r2SCAN+U predicts that hexagonal iron(III) arsenate (FeAsO₄) (space group P6₄22, #181) has a cell volume (18 atoms) of 322.2 Å³ and a volume per atom of 17.90 Å³.

r2SCAN+rVV10 gives K6Li3Al3Sb2As4 (space group Ibam) a cell volume of 1887 Å³, a number of atoms in the cell of 72 and a volume per atom of 26.21 Å³.

DFT-r2SCAN gives orthorhombic BaCaZnP₂ (space group Cmc2₁, #36) a cell volume of 498.2 Å³ and a number of formula units Z of 4.

r2SCAN+rVV10 predicts that orthorhombic Ru₂CoNi₃Al₆ (space group Cmmm, #65) has a cell volume of 290.7 Å³ and a number of atoms in the cell of 24.

DFT-PBE predicts that GeSiO4 (space group C2221) has a cell volume of 367.2 Å³, a number of formula units Z of 4 and a volume per atom of 15.30 Å³.

DFT-PBEsol gives SrLu2O4 (space group Fd-3m) a cell volume of 873.4 Å³ and a number of formula units Z of 8.

DFT-r2SCAN predicts that monoclinic Sr₆PdAg₂ (space group P2₁/c, #14) has a cell volume (18 atoms) of 706.5 Å³.

DFT-r2SCAN predicts that tetragonal Pd₅Zn₄Al (space group P4/mmm, #123) has a cell volume of 139.7 Å³, a number of formula units Z of 1 and a volume per atom of 13.97 Å³.

DFT-PBEsol gives VWRh4 (space group P2/m) (remark: doubtful: it relaxed to a cell whose proportions differ from the given one's by over 8%) a cell volume (Z = 1) of 82.74 Å³.

r2SCAN+rVV10 predicts that hexagonal Ti₂SiC (space group P6₃/mmc, #194) has a cell volume (Z = 2) of 102.3 Å³ and a volume per atom of 12.79 Å³.

r2SCAN+rVV10 predicts that Pb3SnSe3S (space group Cm) has a cell volume of 443.9 Å³, a number of atoms in the cell of 16 and a volume per atom of 27.74 Å³.

DFT-r2SCAN gives monoclinic La₅Ni₄ (space group C2/m, #12) a cell volume of 443.9 Å³ and a number of formula units Z of 2.